formula & symmetry & system & theory & remark & result & observed \\
\hline
Zn$_2$GaPN$_4$ & I$\bar{4}$ & Zn monovacancy ($\mathrm{V_{Zn}}$), 2c site (0, 0.5, 0.25) & r²SCAN with HSE06 band edges & further charges may be stable & no-phonon line energy for electron trapping by the defect in charge state -1 2.45 eV; structural relaxation energy after a defect of charge -1 captures an electron 0.68 eV; mean phonon energy of the q → q − 1 electron-capture transition with q = -1 79 meV; HR factor S, lower limit (e⁻ capture, charge state -1) 8.6; classical electron capture barrier for charge state -1 1.16 eV; PL band maximum ħω_max for radiative capture of a CBM electron in charge state -1 1.77 eV & - \\
GeTe & P213 & - & HSE06, on the structure from r²SCAN+rVV10, of the electrons alone, at long wavelengths & - & HSE06-calculated refractive-index anisotropy Δn 0.000; HSE06 refractive index 5.795 & GeTe (R3m): refractive index 6 \\
La$_5$AgSe$_8$ & I$\bar{4}$ & hole carriers & r²SCAN+SOC & - & maximum S²σ/τ at 300 K 11 ×10¹⁰ W/(m K² s); maximum S²σ/τ at 600 K 17 ×10¹⁰ W/(m K² s); maximum S²σ/τ at 900 K 18 ×10¹⁰ W/(m K² s) & - \\
F$\bar{4}$3m TiCoSb (110)/P2$_1$/c Pb$_2$O$_3$ (10$\bar{1}$) & - & - & r²SCAN+rVV10 with HSE06 band edges & - & band offset VBM(TiCoSb) − VBM(Pb$_2$O$_3$) 1.07 eV; band offset CBM(TiCoSb) − CBM(Pb$_2$O$_3$) 0.486 eV & - \\
ZnInRhO$_4$ & Imma & - & DFT-r2SCAN & - & ∂E$_g$/∂p 11.2 meV/GPa; computed hydrostatic deformation potential of the gap (dE_g/dlnV) -1.94 eV; computed direct band gap deformation potential ∂E$_g$,dir/∂ln V -1.94 eV; bulk modulus 173 GPa & - \\
Ca$_2$GeSe$_4$ & P2$_1$ & - & DFT-HSE06 & - & computed direct band gap 2.43 eV; computed SOC-corrected band gap 2.34 eV & - \\
Rb$_2$NaIn$_3$Te$_6$ & P$\bar{3}$m1 & - & r²SCAN+rVV10 & - & bulk modulus K 33 GPa & - \\
Y6GeSe5 & C2/m & - & DFT-r2SCAN & - & plasma frequency ω$_p$ 4.39 eV; root-mean-square Fermi velocity 6.72 ×10⁵ m/s; resistivity–mean free path product (ρλ) 18.1 ×10⁻¹⁶ Ω m²; plasma frequency along the direction where it is lowest 4.17 eV; ħω_p (max) 4.51 eV; electrical resistivity times electron mean free path (ρ·λ) for transport along the best axis 17.2 ×10⁻¹⁶ Ω m² & - \\